First-principles data

GGA-PBE gives Ti3Mn6ZnAl2 (space group Immm) a unit cell volume of 318.2 Å³ and a number of atoms in the cell of 24. PET-OMat-S (machine-learned potential) predicts that WFe3Si2 (space group P4/mmm) has a cell volume V (6 atoms) of 68.10 Å³. r2SCAN+rVV10 predicts that KCu2PSe4 (space group P213) has a unit cell volume of 763.2 Å³ and a number of atoms in the cell of 32. GGA-PBE predicts that SrPd5 (space group P6/mmm) has a volume of the conventional unit cell (6 atoms) of 114.7 Å³. r²SCAN predicts that Zr6SnSi2 (space group P-62m) has a unit-cell volume (Z = 1) of 189.2 Å³. PET-OMAD-S+D3(BJ) (machine-learned potential) predicts that SbSeCl (space group R3m) has a volume of the conventional unit cell (hexagonal axes, 9 atoms) of 235.8 Å³. GGA-PBEsol gives Pt8Cu (space group I4/mmm) a unit cell volume of 262.9 Å³, a number of atoms in the cell of 18 and a volume per atom of 14.61 Å³. r2SCAN+rVV10 gives BaWS4 (space group I41/a) a cell volume V of 676.1 Å³ and a number of formula units Z of 4. r²SCAN predicts that Sc2AlH2 (space group P-3m1) has a unit cell volume (5 atoms) of 70.00 Å³ and a volume per atom of 14.00 Å³. r2SCAN0 gives CsNdS2 (space group R-3m) a unit-cell volume (hexagonal axes, 12 atoms) of 373.5 Å³. r²SCAN predicts that jadeite (NaAlSi2O6) (space group C2/c) has a unit cell volume of 402.4 Å³ and a number of atoms in the cell of 40. SevenNet-l3i5 (machine-learned potential) gives LaTi2BiO6 (space group R32) a cell volume (hexagonal axes) of 372.1 Å³ and a number of formula units Z of 3. GGA-PBEsol predicts that Li2SnS2Se (space group Cmc21) has a unit cell volume of 550.5 Å³ and a number of formula units Z of 4. GGA-PBEsol gives InAl2PSb2 (space group Imm2) a unit-cell volume of 331.2 Å³ and a number of atoms in the cell of 12. PET-OMat-S (machine-learned potential) predicts that Nb4Zn3Al6Si3 (space group Pmm2) has a unit cell volume (Z = 1) of 247.3 Å³ and a volume per atom of 15.45 Å³. optB86b-vdW predicts that V4WC4N (space group R-3m) has a volume of the unit cell (hexagonal axes) of 276.3 Å³ and a number of atoms in the cell of 30. r²SCAN predicts that Cu3MgScSe4 (space group P-43m) has a unit cell volume of 196.7 Å³, a number of atoms in the cell of 9 and a volume per atom of 21.86 Å³. rVV10 gives TaPtS3Se (space group Pm) a unit cell volume (Z = 1) of 123.0 Å³. r²SCAN predicts that YCuIn3 (space group I4mm) has a unit cell volume of 225.9 Å³ and a number of formula units Z of 2. rev-vdW-DF2 predicts that YClBr2 (space group C2/m) has a volume of the unit cell of 531.7 Å³ and a number of formula units Z of 4. WC predicts that ZnCdO2 (space group P-4m2) has a unit-cell volume of 55.36 Å³, a number of atoms in the cell of 4 and a volume per atom of 13.84 Å³. PET-OMat-S (machine-learned potential) gives AlN (space group F-43m) a volume of the conventional unit cell of 85.30 Å³ and a number of atoms in the cell of 8. r2SCAN+rVV10 predicts that Cd3SnBr8 (space group R-3m) has a cell volume (hexagonal axes) of 1085 Å³ and a number of formula units Z of 3. r²SCAN gives V4AuAlC2 (space group P-6m2) a conventional cell volume (8 atoms) of 96.88 Å³. GFN1-xTB (tight binding) gives SnW4S3Se7 (space group P3m1) a volume of the conventional unit cell (Z = 1) of 265.3 Å³. PBE+U predicts that ScNi2VO6 (space group P21/m) has a unit cell volume of 207.6 Å³, a number of formula units Z of 2 and a volume per atom of 10.38 Å³. HSE06 gives KBeSb (space group P63/mmc) a volume of the unit cell of 166.5 Å³ and a number of formula units Z of 2. WC gives ScPt2In (space group Cmcm) a unit cell volume (Z = 4) of 277.8 Å³. GGA-PBE gives LiBr·H2O (space group Pmma) a unit cell volume (Z = 2) of 132.7 Å³. PET-OMAD-S (machine-learned potential) gives Ba2SrWO6 (space group I4/m) a unit-cell volume (20 atoms) of 311.4 Å³. GGA-PBEsol predicts that Sr2MgH6 (space group P-3m1) has a cell volume V of 105.2 Å³, a number of formula units Z of 1 and a volume per atom of 11.69 Å³. r²SCAN gives SrAuIn (space group P-1) a unit cell volume of 161.0 Å³ and a number of formula units Z of 2.